First-principles data

Formula  Space group  Theory  Calculated energy gap E$_{g}$ in the insulating spin channel [eV]
K3CeF8  Pm-3m  DFT (r2SCAN)  3.44
Cs$_{4}$Np$_{3}$O$_{10}$  I4/mmm  DFT (r2SCAN)  2.06
Co$_{3}$Se$_{8}$Ta$_{2}$  Pbam  DFT (r2SCAN)  0.54
K8AlSb4  Fd-3m  r2SCAN+rVV10  0.81
MnAsTe  P21/c  DFT (r2SCAN)  0.66
AgFeO$_{3}$  R$\bar{3}$  r2SCAN+U  2.34
double perovskite Ca$_{2}$MnO$_{6}$Re  -  r2SCAN+U  0.98
Cr$_{2}$Na$_{3}$Se$_{6}$Zr  C2/m  DFT (r2SCAN)  1.68
CuMn$_{3}$Ni$_{2}$O$_{24}$P$_{6}$  P1  r2SCAN+U  2.78
SrBiMn2O6  I4mm  r2SCAN+U  3.12